Calculated properties

We ran r²SCAN+rVV10 on GaPuCl5 in C2/c, No. 15 and found that its sizes of spin moments (with spin-orbit coupling, Ga) is 0.23 μB and its sizes of spin moments (with spin-orbit coupling, Pu) is 4.63 μB. We ran r²SCAN + SOC on orthorhombic zinc monoantimonide in Pbca, No. 61 (remark: The undoped crystal's own electrons and holes change the coefficient by 10 μV/K or more up to 10¹⁹ per cm³ at 600 K and up to 10¹⁹ at 900 K, and the second set's often at heavier doping and lower temperature too. Those values, of which some even have their sign reversed, hang on the gap, and on giving electrons and holes the same relaxation time. r2SCAN usually makes a gap too narrow. HSE06 gives these bands a gap of 0.57 eV) and found that its undoped conductivity over relaxation time (300 K) is 0.0039 ×10¹⁸ per Ω m s, its undoped conductivity over relaxation time (600 K) is 0.29 ×10¹⁸ per Ω m s and its undoped conductivity over relaxation time (900 K) is 1.5 ×10¹⁸ per Ω m s. When VW3 in Fm-3m, No. 225 is calculated with DFT (PBEsol), the density is 16.69 g/cm³, the energy above competing phases is -1 meV/atom and the states at Fermi level is 0.43 per eV per atom. We ran r2SCAN meta-GGA on Ga2AlN3 in Imm2, No. 44 and found that its volume is 11.1 Å³/atom. When SrLaAg4 in Immm, No. 71 is calculated with r2SCAN meta-GGA, the nearest neighbours (Ag–Ag) is 2.75 Å, the nearest neighbours (La–Ag) is 3.32 Å and the nearest neighbours (Sr–Ag) is 3.32 Å. When Cu2ZrP2 in P-3m1, No. 164 is calculated with HSE06 hybrid DFT, the lowest optical phonon at the zone centre (negative if imaginary) is 111.0 cm⁻¹. When Na3Ca2WO6 in C2/m, No. 12 is calculated with r²SCAN+U, the largest spin moment within a sphere is 0.44 μB. When B2 ScAg is calculated with r2SCAN meta-GGA, the superconducting gap is 0.027 meV, the London penetration depth is 44 nm, the coherence length is 3100 nm, the Sommerfeld coefficient with phonon enhancement is 4.5 mJ/(K² mol of formula units), the states of both spins at Fermi level is 0.68 per eV per atom and the plasma energy is 5.4 eV. We ran r2SCAN meta-GGA on Rb2Li2GeO4 in P-1 and found that its theoretical band gap is 4.28 eV. When cesium potassium antimonide (CsK2Sb) in Fm-3m, No. 225 is calculated with r2SCAN meta-GGA, the volume is 40.4 Å³/atom. We ran r²SCAN + SOC on CuPtGaO4 in Imma, No. 74 (remark: The undoped crystal's own electrons and holes change the coefficient by 10 μV/K or more up to 10¹⁹ per cm³ at 600 K and up to 10²⁰ at 900 K, and the second set's often at heavier doping and lower temperature too. Those values, of which some even have their sign reversed, hang on the gap, and on giving electrons and holes the same relaxation time. r2SCAN usually makes a gap too narrow. HSE06 gives these bands a gap of 1.43 eV; The holes are so heavy that they may hop rather than move in bands, which the calculation assumes) and found that its undoped Seebeck coefficient with scattering by density of states (300 K) is -813 μV/K, its undoped Seebeck coefficient with scattering by density of states (600 K) is -396 μV/K and its undoped Seebeck coefficient with scattering by density of states (900 K) is -257 μV/K. We ran HSE06 hybrid DFT on Ba3PbTe4 in Pmmm, No. 47 and found that its theoretical least direct gap is 2.21 eV and its theoretical band gap with spin-orbit coupling is 1.61 eV. We ran Boltzmann equation in r²SCAN+U+rVV10 on Mg2MnF6 in P42/mnm, No. 136 (temperature: 300, grain: 20) (remark: without scattering by spins) and found that its mean lattice thermal conductivity at 300 K by the Boltzmann equation in r2SCAN+U is 8.66 W/(m K), its lattice thermal conductivity in its worst direction at 300 K by the Boltzmann equation in r2SCAN+U is 8.16 W/(m K), its ratio of the best direction's lattice thermal conductivity to the worst's at 300 K by the Boltzmann equation in r2SCAN+U is 1.19 and its mean lattice thermal conductivity in r2SCAN+U with dispersion forces at 300 K in grains of 20 nm is 4.96 W/(m K). We ran r2SCAN meta-GGA on AlHf2NbO8 in I-4m2 (-1.6% biaxial strain in the (001) plane) and found that its theoretical band gap is 2.84 eV. We ran r2SCAN meta-GGA on ZnGa3Sn in P21/m and found that its theoretical band gap is 0.00 eV. When zinc germanium phosphide (ZnGeP2) in P-4m2, No. 115 is calculated with r2SCAN meta-GGA, the largest longitudinal e is 0.11 C/m², the largest longitudinal d is 0.8 pC/N, the largest shear d is 2.1 pC/N, the size of hydrostatic d is 0.0 pC/N, the largest longitudinal g is 7.2 mV m/N and the largest thickness coupling k2 is 0.1 %. We ran vdW-DF-cx on NbCrN in P4/nmm, No. 129 (remark: doubtful: it includes the strain energy of another functional's geometry) and found that its formation energy is -1.05 eV/atom. We ran r2SCAN meta-GGA on CsPdH3 in P63/mmc and found that its electrons per atom (filled shells, Cs 5p) is 6.0, its band centre from the Fermi level (filled shells, Cs 5p) is -10.17 eV, its electrons per atom (filled shells, Pd 4d) is 9.2, its band centre from the Fermi level (filled shells, Pd 4d) is -3.95 eV, its electrons per atom (filled shells, H 1s) is 1.2 and its band centre from the Fermi level (filled shells, H 1s) is -5.32 eV. When holes in Cs2PbO3 in Cmcm, No. 63 is calculated with HSE06 + SOC, the Seebeck coefficient at 300 K (doping 1e+18 per cm³) is 675 μV/K, the Seebeck coefficient at 300 K (doping 1e+19 per cm³) is 476 μV/K and the Seebeck coefficient at 300 K (doping 1e+20 per cm³) is 276 μV/K. We ran CCSD(T) embedded in RPA+ on diffusion of interstitial H in diamond-cubic silicon (q=+1) and found that its migration barrier (in all three dimensions) is 0.46 eV. When La2AgAuGe2 in P-6m2, No. 187 is calculated with HSE06 hybrid DFT, the theoretical band gap is 0.00 eV. When electron transport in Sc3GaO6 in R-3, No. 148 is calculated with r²SCAN + SOC, the Seebeck coefficient at 900 K (doping 1e+18 per cm³) is -837 μV/K, the Seebeck coefficient at 900 K (doping 1e+19 per cm³) is -639 μV/K, the Seebeck coefficient at 900 K (doping 1e+20 per cm³) is -440 μV/K and the Seebeck coefficient at 900 K (doping 1e+21 per cm³) is -244 μV/K. When amorphous silicon aluminum lanthanum oxynitride (Si0.41Al0.3La0.29O0.999N0.47) is calculated with r²SCAN+rVV10 (remark: a learned potential made the glass), the density is 4.14 g/cm³. When Pb2Cu2Cl7 in C2/m, No. 12 is calculated with r²SCAN+rVV10 shifted to the HSE06 gap, the theoretical onset above band gap is 0.08 eV, the onset of direct absorption at 10 per μm is 1.20 eV and the efficiency of an ideal solar cell 0.5 μm thick by direct absorption is 26.7 %.